Computed values

Task: estimate the DFT-PBEsol result for LiPtGa [No. 164].
Answer: total spin moment 0.00 μB per formula unit